Simulation summary

When electrons in Bi3SbTe6 [P21/m] is calculated with r2SCAN with spin–orbit coupling (remark: The undoped crystal's own electrons and holes change the coefficient by 10 μV/K or more up to 10¹⁹ per cm³ at 600 K and up to 10²⁰ at 900 K, and the second set's often at heavier doping and lower temperature too. Those values hang on the gap, and on giving electrons and holes the same relaxation time. r2SCAN usually makes a gap too narrow. HSE06 gives these bands a gap of 0.48 eV), the thermoelectric power at 900 K and a carrier density of 1e+18 cm⁻³ is -109 μV/K, the thermoelectric power at 900 K and a carrier density of 1e+19 cm⁻³ is -146 μV/K, the thermoelectric power at 900 K and a carrier density of 1e+20 cm⁻³ is -198 μV/K and the thermoelectric power at 900 K and a carrier density of 1e+21 cm⁻³ is -64 μV/K.
We ran r2SCAN+rVV10 on As4 Ba4 Si1 [P42/nmc, No. 137] and found that its mh* (ab plane) is 0.73 m_e and its c-axis hole effective mass is 1.6 m_e.